Computed values

| Compound | Symmetry | System | Method | Result |
|---|---|---|---|---|
| Ba2LaBiO6 | C2/m | - | DFT (PBEsol) | lowest ω_opt(Γ) (< 0 if imaginary) 58.82 cm⁻¹ |
| Cr2InLuO8 | #164 | - | optB88-vdW | lowest ω_opt(Γ) (< 0 if imaginary) -54.10 cm⁻¹ |
| InPt2Sc | #225 | - | DFT (PBEsol) | lowest ω_opt(Γ) (< 0 if imaginary) 65.64 cm⁻¹ |
| Na4AuIBrCl | P2/m | -0.8% uniaxial strain along [001] | DFT (PBEsol) | lowest ω_opt(Γ) (< 0 if imaginary) 30.72 cm⁻¹; ε_∞ (isotropic average) 3.782; directionally averaged long-wavelength refractive index 1.945 |
| Tl4AsBi3 | #215 | - | HISS | lowest ω_opt(Γ) (< 0 if imaginary) 13.63 cm⁻¹ |
| SbAsV2O8 | #3 | - | HSE06 hybrid DFT | lowest ω_opt(Γ) (< 0 if imaginary) -242.3 cm⁻¹ |
| IrV5 | #65 | - | HSE06 hybrid DFT | lowest ω_opt(Γ) (< 0 if imaginary) 151.5 cm⁻¹ |
| SnCu2Cl6 | #146 | (0001) in-plane biaxial strain of -3% | rVV10 | lowest ω_opt(Γ) (< 0 if imaginary) 60.87 cm⁻¹ |
| Y2ZrP3 | I4/mmm | +1% biaxial strain in the (001) plane | rev-vdW-DF2 | lowest ω_opt(Γ) (< 0 if imaginary) 103.3 cm⁻¹ |
| Sr3S2Te | #164 | - | PBEsol+D3(BJ) | lowest ω_opt(Γ) (< 0 if imaginary) 83.25 cm⁻¹ |
| Ca6Ge2O | #225 | - | r2SCAN meta-GGA | lowest ω_opt(Γ) (< 0 if imaginary) -71.66 cm⁻¹ |
| AlHfSe | #129 | - | HISS | lowest ω_opt(Γ) (< 0 if imaginary) 88.06 cm⁻¹ |
| Sn2PtBa | #166 | - | HSE06 hybrid DFT | lowest ω_opt(Γ) (< 0 if imaginary) 65.17 cm⁻¹ |
| ordered Ge0.5Si0.5O2 | #109 | uniaxial strain ∥ [110]: -1% | r2SCAN meta-GGA | lowest ω_opt(Γ) (< 0 if imaginary) 199.5 cm⁻¹; average lattice thermal conductivity at 300 K 34.30 W/(m K); κ_L (⊥ c, 300 K) 30.60 W/(m K); κ_L along the c axis at 300 K 41.71 W/(m K); mean κ_lat of the monoisotopic crystal at T = 300 K 35.63 W/(m K) |
| InV2 | #139 | (001) in-plane biaxial strain of -2% | HSE06 hybrid DFT | lowest ω_opt(Γ) (< 0 if imaginary) 166.8 cm⁻¹ |
| GaIn4As4Sb | #119 | (001) in-plane biaxial strain of +0.75% | PET-OMAD-S (machine-learned potential) | lowest ω_opt(Γ) (< 0 if imaginary) 36.84 cm⁻¹ |